- BaAu2SiSe4 in No. 23: r2SCAN+rVV10, harmonic highest phonon frequency from r2SCAN with van der Waals corrections 427 1/cm, vibrational entropy S_vib at 298 K (r2SCAN) 339.2 J/(mol K)
- SrPtSi in No. 198: r2SCAN+rVV10, harmonic highest phonon frequency from r2SCAN with van der Waals corrections 401 1/cm, phonon entropy at 298 K from r²SCAN with van der Waals corrections 106.2 J/(mol K), largest imaginary phonon frequency from dispersion-corrected r2SCAN (given as negative, 0 if none) 0 1/cm, 1D u_rms(Pt) at 0 K (r2SCAN+rVV10) 0.03259 Å, r²SCAN average force constant of platinum 182 N/m, one-dimensional root-mean-square displacement of platinum at 298 K from r2SCAN 0.085 Å
- CaCu5-type SrPt5: r2SCAN+rVV10, harmonic highest phonon frequency from r2SCAN with van der Waals corrections 237 1/cm, phonon entropy at 298 K from r²SCAN with van der Waals corrections 248.4 J/(mol K), largest imaginary phonon frequency from dispersion-corrected r2SCAN (given as negative, 0 if none) 0 1/cm, 1D u_rms(Pt) at 0 K (r2SCAN+rVV10) 0.02994 Å, r²SCAN average force constant of platinum 195 N/m, one-dimensional root-mean-square displacement of platinum at 298 K from r2SCAN 0.072 Å
- Sr2Pt2Cd in No. 71: r2SCAN+rVV10, harmonic highest phonon frequency from r2SCAN with van der Waals corrections 171 1/cm, phonon entropy at 298 K from r²SCAN with van der Waals corrections 227.0 J/(mol K), largest imaginary phonon frequency from dispersion-corrected r2SCAN (given as negative, 0 if none) 0 1/cm, 1D u_rms(Pt) at 0 K (r2SCAN+rVV10) 0.03593 Å, r²SCAN average force constant of platinum 83 N/m, one-dimensional root-mean-square displacement of platinum at 298 K from r2SCAN 0.102 Å
- Ba2ThSe4 in No. 55: r2SCAN+rVV10, harmonic highest phonon frequency from r2SCAN with van der Waals corrections 210 1/cm, vibrational entropy S_vib at 298 K (r2SCAN) 303.8 J/(mol K), softest unstable phonon frequency calculated with the r2SCAN functional (negative, or 0 if there is none) 0 1/cm